Simulation summary

BeB2C2 in Pnnm; HSE06; average volume per atom: 7.4 Å3/atom
InHf3N2 in P63/mmc; r²SCAN; modulus of rigidity (G): 117 GPa; Young's modulus of elasticity: 290 GPa; lateral contraction ratio ν: 0.24; crystal density: 12.5 g/cm^3; bulk modulus under hydrostatic loading: 183 GPa; elastic anisotropy index Aᵁ: 0.11
Ag$_3$Ni in #221; PBEsol+DMFT; largest screened d-shell local moment in the paramagnetic phase: 0.546 Bohr magnetons; instantaneous d-shell moment (maximum over sites): 0.998 Bohr magnetons; quasiparticle mass renormalisation: 2.338
Sr3RhTi2O9 in P-3m1; r²SCAN; T$_C$: 192 K; mean-field ordering temperature: 310 K; Θ$_{CW}$: 310 K; width of the magnon spectrum: 269 meV
ordered Ta$_{0.5}$Nb$_{0.5}$Pd in #123; r²SCAN; bulk modulus B$_0$: 213 GPa
RbSb$_2$PO$_{12}$S$_2$ in #2; r²SCAN; calculated lowest direct bandgap including spin-orbit interaction: 4.72 eV
InCsBr$_3$ in #2; r2SCAN+rVV10 shifted to the HSE06 gap; E$_{onset}$ (direct absorption, α = 1/μm): 3.76 eV; calculated absorption edge offset above E$_g$: 0.09 eV; E$_{onset}$ (direct absorption, α = 10/μm): 3.85 eV; α at 589 nm (direct transitions only): 0.00 per μm; maximum theoretical PV efficiency for a 0.5-micrometer-thick absorber (direct absorption only): 0.3 %
EuGdP$_2$O$_8$ in #119; r²SCAN; average Bader volume per Eu atom: 14.3 Å³; average Bader volume per Gd atom: 13.8 Å³; average Bader volume per P atom: 2.8 Å³; average Bader volume per O atom: 14.6 Å³
LaY6Al2 in C2/m; r²SCAN; n(Al 3p) per atom summed over filled states: 2.3; E$_F$-referenced center of mass of the occupied Al 3p partial DOS: -1.79 eV
Ti$_3$Zn$_2$O$_8$ in #212, vanadium-for-zinc substitution; r2SCAN with HSE06 band edges (remark: further charges may be stable); trap level E$_t$ − E$_v$ (+2/+3): 2.82 eV; trap depth E$_c$ − E$_t$ (+2/+3): 1.59 eV; trap level E$_t$ − E$_v$ (+1/+2): 2.83 eV; trap depth E$_c$ − E$_t$ (+1/+2): 1.58 eV
RhCeAs in #62; r²SCAN; enthalpy of formation: -1.25 eV per atom
CdCuAgSiTe$_4$ in #82, manganese-for-copper substitution; r2SCAN+rVV10 with HSE06 band edges (remark: further charges may be stable); unpaired electron number in the q = +1 state: 5
FeK$_2$F$_5$ in #12; r2SCAN+U; n(K 3p) per atom summed over filled states: 6.0; occupied K 3p band centre relative to the VBM: -9.95 eV; n(Fe 3d) per atom summed over filled states: 5.5; occupied Fe 3d band centre relative to the VBM: -4.83 eV; n(F 2p) per atom summed over filled states: 5.7; occupied F 2p band centre relative to the VBM: -1.84 eV
Sr$_2$GeS$_4$ in #11, conduction-band electrons; HSE06 + SOC; max. power factor/τ (T = 300 K): 7.2 ×10¹⁰ W/(m K² s); max. power factor/τ (T = 600 K): 19 ×10¹⁰ W/(m K² s); max. power factor/τ (T = 900 K): 32 ×10¹⁰ W/(m K² s)
Pm-3m FeNi3(100) on Fm-3m SrO(100); r2SCAN+rVV10; smallest cross-interface atomic separation: 2.11 Å; interface dipole potential: 3.69 eV
C$_{14}$H$_{15}$N$_3$O$_5$S$_2$ in #1; r2SCAN+rVV10; electron effective mass at 3° from the a axis: 4.1 m₀; effective mass of electrons at an angle of 7° to the crystallographic b axis: 24 m₀